DFT results

Task: estimate the r²SCAN+D4 result for CuAlTeSe (space group I212121).
Answer: magnetic moment per formula unit 0.00 μB

Q: What does r²SCAN+U give for MnGeTeO6 (space group P-31c)?
A: The net magnetic moment is 0.00 μB per formula unit.

Q: What does DFT-HSE06 give for Ru6Co4CuNi (space group P3m1) (remark: another spin order may be lower)?
A: The magnetic moment per formula unit is 9.61 μB.

Task: estimate the HISS result for intermetallic Co<sub>2</sub>NiAl<sub>3</sub> (space group P3m1) (remark: another spin order may be lower).
Answer: net moment per formula unit 3.37 μB

Q: What does DFT-r2SCAN give for SrRh<sub>6</sub>As<sub>4</sub> (strontium rhodium arsenide) (space group P-6m2)?
A: The total spin moment is 0.00 μB/formula unit.

Task: estimate the DFT-r2SCAN result for RbNdO<sub>2</sub> (rubidium neodymium oxide) (space group R-3m) (remark: 4f moments left out).
Answer: total spin moment per formula unit 0.00 μB

Q: What does r²SCAN+rVV10 give for TlYO2(NO3)2 (space group P2/c)?
A: The magnetic moment per formula unit is 0.00 μB.

Task: estimate the r²SCAN+rVV10 result for Bi<sub>8</sub>Se<sub>3</sub> (bismuth selenide) (space group R-3m).
Answer: magnetic moment 0.00 μB per formula unit

Q: What does r²SCAN+U give for SrZnNiO<sub>3</sub> (strontium zinc nickel oxide) (space group Pmmm)?
A: The net magnetic moment is 0.00 μB per formula unit.

Q: What does r²SCAN+U give for LiCo2CrO4 (space group P2/c)?
A: The net magnetic moment is 9.00 μB per formula unit.

Task: estimate the r²SCANh result for KNbS5 (space group P21/c).
Answer: magnetic moment 0.00 μB/formula unit

Task: estimate the HSEsol result for InMnF<sub>3</sub> (indium manganese fluoride) (space group Ama2) (remark: not the ground state).
Answer: magnetic moment per formula unit 5.0 μB

Task: estimate the PW91 result for intermetallic Ti<sub>2</sub>Ag (space group P6<sub>3</sub>/mmc) (remark: another spin order may be lower).
Answer: net moment per formula unit 1.79 μB

Q: What does HSE12s give for Ba<sub>2</sub>OsBiO<sub>6</sub> (barium osmium bismuth oxide) (space group R-3) (remark: other calculations of this phase find no net moment)?
A: The magnetic moment is 3.0 μB per formula unit.

Task: estimate the DFT-PBEsol result for intermetallic Cr<sub>2</sub>FeAl (space group F-43m) (remark: doubtful).
Answer: net magnetisation 1.03 μB per formula unit

Task: estimate the r²SCAN+rVV10 result for O<sub>8</sub>Sb<sub>2</sub>Te (space group P2<sub>1</sub>/c).
Answer: magnetic moment per formula unit 0.00 μB

Q: What does r²SCAN+rVV10 give for Ni<sub>3</sub>ReO<sub>6</sub> (nickel rhenium oxide) (space group R3)?
A: The magnetic moment per formula unit is 1.0 μB.

Q: What does r²SCAN+rVV10 give for O<sub>6</sub>SiSn<sub>2</sub> (space group P6<sub>3</sub>22)?
A: The total spin moment is 0.00 μB/formula unit.

Task: estimate the OFR2 result for ZrMn2Pd9 (space group P4/mmm) (remark: another spin order may be lower).
Answer: total magnetic moment 8.68 μB per formula unit

Task: estimate the rev-vdW-DF2+SOC result for Mn<sub>3</sub>HgTe<sub>4</sub> (manganese mercury telluride) (space group Pm) (remark: not the ground state).
Answer: magnetic moment per formula unit 14.84 μB

Q: What does DFT-r2SCAN give for Ti17Si7 (space group I422) (remark: the magnetic order is undecided)?
A: The magnetic moment per formula unit is 1.50 μB.

Q: What does DFT-r2SCAN give for As<sub>12</sub>AuGe<sub>8</sub>P<sub>4</sub>Zn<sub>7</sub> (space group P1)?
A: The net magnetisation is 0.00 μB per formula unit.

Task: estimate the DFT-r2SCAN result for Cu<sub>2</sub>GeSe<sub>4</sub> (space group I-42m).
Answer: net magnetic moment 0.00 μB per formula unit

Q: What does r²SCAN+rVV10 give for AsCl<sub>3</sub>F<sub>6</sub>HOSb (space group Pnma)?
A: The total magnetic moment per formula unit is 0.00 μB.

Task: estimate the r²SCAN+rVV10 result for CdC<sub>6</sub>H<sub>6</sub>O<sub>6</sub>N<sub>2</sub>·5H<sub>2</sub>O (space group C2/c).
Answer: magnetic moment 0.00 μB/formula unit

Q: What does DFT-r2SCAN give for intermetallic Ti<sub>2</sub>MnCu (space group Fm-3m)?
A: The net magnetisation is 0.00 μB per formula unit.

Q: What does DFT-PBE give for Fe2PtNi2 (space group R-3m) (remark: another spin order may be lower)?
A: The net magnetisation is 6.94 μB per formula unit.

Q: What does DFT-r2SCAN give for thiospinel CuS<sub>4</sub>Ti<sub>2</sub>?
A: The net moment per formula unit is 0.75 μB.

Q: What does DFT-r2SCAN give for CrGdC₂ (space group Amm2, orthorhombic)?
A: The net magnetic moment is 0.00 μB/formula unit.

Task: estimate the DFT-r2SCAN result for CsMoAsO6 (space group P43).
Answer: total spin moment 0.00 μB per formula unit

Q: What does DFT (LDA) give for intermetallic FeIrRh<sub>3</sub> (space group Cm) (remark: not the ground state)?
A: The total spin moment is 2.75 μB per formula unit.

Q: What does DFT-HSE06 give for L12 CoNi<sub>3</sub>?
A: The net moment is 4.16 μB/formula unit.